First-principles data

We ran HSE06 + SOC on Cu2 K2 S4 Th1 (space group C2/m, No. 12) and found that its thermopower S (undoped, best-conducting direction, 900 K) is 89 uV/K, its zero-doping Seebeck coefficient at 900 K in the second most conductive principal direction is -1158 uV/K and its zero-doping Seebeck coefficient at 900 K in the third most conductive principal direction is 1052 uV/K.

When Ni5 Si1 (space group Cm, No. 8) is calculated with r²SCAN, the mean Bader effective charge QB of Ni is -0.10 e and the mean Bader effective charge QB of Si is 0.51 e.

We ran r2SCAN+rVV10 on Tl2SrInCl5 (space group Cmc21) and found that its E_hull is 104 meV per atom, its cohesive energy is 3.41 eV per atom, its volumetric mass density is 4.24 g/cm3 and its ΔEf with SOC is -1.609 eV per atom.

When Te on the W site (TeW) in Bi2 O10 Te2 W1 (space group C2/c, No. 15) is calculated with r2SCAN+rVV10 with HSE06 band edges, the charge-state transition level (+/0) referenced to the VBM is 0.40 eV, the donor ionization energy (+/0) is 3.50 eV, the charge-state transition level (0/2-) referenced to the VBM is 2.32 eV and the charge-state transition level (0/2-) under the CBM is 1.59 eV.

We ran HSE06 on Br6 K1 Pa1 Tl1 (space group P-31c, No. 163) and found that its calculated minimum direct band gap is 3.32 eV.

We ran r²SCAN on RbCdAsF6 (space group P312) and found that its hole effective mass mh* in the (001) plane is 7.5 m0.

We ran r2SCAN+rVV10 on Cd2 Cl7 K1 Rb2 (space group I4/mmm, No. 139) and found that its hole effective mass mh* in the (001) plane is 1.3 m0 and its hole effective mass along c is 36 m0.

When F1 O4 Rb3 Se1 (space group P-43m, No. 215) is calculated with r2SCAN shifted to the HSE06 gap, the static index of refraction (electronic only) is 1.53, the high-frequency dielectric constant ε∞ is 2.33, the index of refraction at 589 nm is 1.54, the constringence is 63, the direct absorption edge (α = 1 μm⁻¹) is 6.54 eV and the calculated onset energy in excess of the band gap Eg is 0.52 eV.

We ran LDA on Lu2 Mg1 O6 Si1 (space group I4/m, No. 87) (remark: doubtful: it includes the strain energy of another functional's geometry) and found that its ΔHf is -3.49 eV per atom.

When Mg2RuH6 (space group Fm-3m) is calculated with HSE06+BSE, the index of refraction n at a wavelength of 589 nm accounting for electron-hole attraction is 2.354.

When Na5 Nb1 P4 Sr1 (space group Cc, No. 9) is calculated with r²SCAN, the calculated minimum direct band gap is 1.74 eV.

We ran LDA+U on a sheet of VOF2 (space group Imm2) (2 layers) and found that its magnetic moment per atom is 0.25 μ_B/atom.